DFT results

With r2SCAN+rVV10, we obtain for a face-centered cubic rhodium (110)/hexagonal magnesium telluride (11-20) junction (remark: this method failed a lab check: work of separation) a work of separation of 2.19 J/m².